Calculated properties

[r2SCAN] Ir2Cu3Zn3 (Pmmm, no. 47): real relative permittivity (n² − k²) at 633 nm = -0.46, Im(ε) at 633 nm = 16
[r2SCAN+U] cordylite (NaBaCe2(CO3)4F): energy above the ground-state hull = 0.0 meV per atom, density = 4.50 g cm⁻³
[r2SCAN] MnNi2Cu (I-4m2, no. 119): plasma frequency ωp = 3.77 eV, root-mean-square Fermi velocity = 2.70 ×10⁵ m/s, resistivity–mean free path product (ρλ) = 11.9 ×10⁻¹⁶ Ω m², lowest free-carrier plasma energy = 2.97 eV, largest principal plasma frequency = 4.11 eV, resistivity × MFP along the best axis = 10.7 ×10⁻¹⁶ Ω m²
[r2SCAN+rVV10 with HSE06 band edges] Ba3As14 (P21/c), S on As's site, site 4e at 0.39 0.56 0.82, in the growth that favours it most: formation energy with the Fermi level at midgap = 1.55 eV
[r2SCAN] calcium metaniobate (P-31m, no. 162): calculated direct band gap deformation potential ∂Eg,dir/∂ln V = -0.63 eV, bulk modulus −V(∂P/∂V) = 96.3 GPa
[r2SCAN] Ca8Rh2Ir (Cm, no. 8): 3d-projected local density of states at the Fermi level per eV per calcium atom = 0.33, 4d-projected local density of states at the Fermi level per eV per rhodium atom = 0.19, 5d-projected local density of states at the Fermi level per eV per iridium atom = 0.21
[r2SCAN] β-hafnium, (111) face (remark: perhaps lowered by a distortion): surface energy σ = 1.54 J/m²
[HSE06] Ac3MnRe2N8 (P-3m1, no. 164): calculated Eg = 0.00 eV
[r2SCAN] LiMgHf2Rh4 (R-3m): reflectance dip wavelength = 540 nm, reflectance R(λ_dip) = 32 %
[r2SCAN] YMg7 (Cmcm), (001) surface: work function φ = 3.67 eV
[HSE06] SrFeOSe (Cmc21, no. 36): calculated Eg = 2.73 eV
[r2SCAN] Ca3Y3Si4 (Amm2, no. 38): modulus of elasticity in shear = 46.3 GPa, elastic modulus = 111 GPa, Poisson ratio = 0.20, density = 3.36 g cm⁻³, bulk modulus −V(∂P/∂V) = 62.0 GPa, universal elastic anisotropy (AU) = 0.20